RbCdCl3 (P63/mmc), -1.5% biaxial strain in the (10-10) plane by GGA-PBEsol → calculated band gap 3.44 eV
Pb4S2SeTe (R-3m), (10-10) surface, 3.7 Å film by HSE → E_vac − E_CBM 3.61 eV
Li3 Mn1 N3 Sr1 (R-3, #148) by r²SCAN → one-dimensional r.m.s. amplitude of vibration of lithium atoms at 0 K 0.080 angstrom, one-dimensional r.m.s. amplitude of vibration of strontium atoms at 0 K 0.040 angstrom, one-dimensional r.m.s. amplitude of vibration of manganese atoms at 0 K 0.037 angstrom, one-dimensional r.m.s. amplitude of vibration of nitrogen atoms at 0 K 0.058 angstrom
Mg11 Sr1 (I41/amd, #141) by r²SCAN → Im ε_inter at ħω = 3 eV 3.5, Im ε_inter at ħω = 5 eV 0.86